Computed values

PET-OMat-S (machine-learned potential) predicts that Al₂PtRh (C2/m) has a volume of the conventional unit cell of 118.0 Å³ and a number of atoms in the cell of 8. r²SCAN gives Sr3HfSn2O9 (P4/mmm) a volume of the unit cell (15 atoms) of 203.8 Å³. r2SCAN+SOC predicts that BaCaN₂Pt₂ (P-4m2) has a cell volume V of 112.6 Å³ and a number of atoms in the cell of 6. PBE predicts that Y2InN3 (P-3m1) has a unit cell volume (Z = 1) of 84.84 Å³. optB88-vdW predicts that BrCu₂P (P-6m2) has a unit cell volume (Z = 3) of 257.7 Å³. PBEsol gives NbO₈Ti₂W (Pm) a cell volume of 130.5 Å³ and a number of atoms in the cell of 12. PET-OMat-S (machine-learned potential) gives B₂CY (Pbam) a volume of the unit cell of 171.6 Å³ and a number of formula units Z of 4. HSE06 gives Y3AgAl3Si2 (P-62m) a cell volume V (9 atoms) of 178.8 Å³. r²SCAN gives NbTa₅W₃ (Imm2) a cell volume V of 311.1 Å³ and a number of atoms in the cell of 18. r²SCAN predicts that BeKSb (P6₃/mmc) has a unit cell volume (Z = 2) of 166.2 Å³. r²SCAN predicts that TiNb3Si2 (Fmm2) has a cell volume V (Z = 4) of 385.1 Å³. r²SCAN predicts that AgCdCuSe₄Si (I-4) has a conventional cell volume of 383.2 Å³ and a number of atoms in the cell of 16. SOGGA11 predicts that PtY₃Zn₂ (P-3m1) has a cell volume (Z = 1) of 137.7 Å³. r²SCAN predicts that C₂MgRe (P6₃/mmc) has a conventional cell volume (8 atoms) of 83.44 Å³. CHGNet 0.3.0 (machine-learned potential) gives Ir₂U (Fd-3m) a unit cell volume (Z = 8) of 421.5 Å³. PBEsol predicts that CuIr₃ (Pmmm) has a volume of the conventional unit cell (4 atoms) of 53.91 Å³ and a volume per atom of 13.48 Å³. SevenNet-l3i5 (machine-learned potential) predicts that GaO₃Sc (R32) has a cell volume V (hexagonal axes, Z = 6) of 330.5 Å³. PET-OMat-S (machine-learned potential) gives CoRhNi4Zn2C2 (I4/mmm) a unit-cell volume of 220.8 Å³ and a number of formula units Z of 2. r²SCAN predicts that AlGaO₈Ta₂ (Cm) has a cell volume V (24 atoms) of 290.2 Å³ and a volume per atom of 12.09 Å³. r2SCAN+rVV10 predicts that HgIn₂Te₄ (P-42m) has a cell volume (7 atoms) of 246.5 Å³ and a volume per atom of 35.22 Å³. r²SCAN predicts that tantalum phosphide (Pnma) has a unit cell volume of 129.4 Å³ and a number of atoms in the cell of 8. HSE06 gives AgGeS₄Sc (I-4) a unit cell volume (Z = 2) of 359.0 Å³ and a volume per atom of 25.64 Å³. r²SCAN gives CaLaNi₄Pt₆ (P6/mmm) a cell volume V (Z = 1) of 199.3 Å³. HSE06 gives Cr₂MoN₄V (P-6m2) a unit cell volume (Z = 1) of 68.38 Å³.